DFT results

rutile germanium(IV) oxide (P4_2/mnm), vacancy–hydrogen complex (Va(Ge)–H(i)) by PBE0 (remark: the host may rearrange around v_Ge–H_i(0); v_Ge–H_i can rearrange into a lower defect; the host may rearrange around v_Ge(-1); v_Ge can rearrange into a lower defect) => complex binding energy for Va(Ge) (q = -1) + H(i) (q = +1) ⇌ (Va(Ge)-H(i)) (q = 0) (positive means attraction) 2.39 eV
monoclinic Sc6GeC2S3 (C2/m) by DFT (r2SCAN) => elastic stiffness constant C44 96.2 GPa, elastic stiffness constant C55 76.9 GPa, elastic stiffness constant C66 71.4 GPa, elastic stiffness constant C15 5.2 GPa, elastic stiffness constant C25 -0.4 GPa, elastic stiffness constant C35 -1.2 GPa
RuWO6 (C2/m) by r2SCAN+rVV10 => ρ 4.50 g/cm3, energy above the convex hull of competing phases 257 meV per atom, cohesive energy Ec 5.41 eV per atom
CsMnCl3 (Pm-3m), neutral Cl-on-Mn antisite, 30-atom cell, from the pure elements by DFT (LDA) (remark: doubtful: it includes the strain energy of another functional's geometry) => formation energy E_f 2.0 eV